Calculated properties

Formula	Symmetry	Theory	Result
rock-salt vanadium(III) nitride	-	OFR2	unit cell volume 68.40 Å³; number of atoms in the cell 8
MgZn2SeTe2	P3m1	revPBE+D3	unit cell volume (Z = 1) 170.8 Å³
SrYScTe4	P2/m	DFT-HSE06	unit cell volume 251.8 Å³; number of formula units Z 1
SnHfGeSiO8	Pm	DFT-PBEsol	conventional cell volume (12 atoms) 125.1 Å³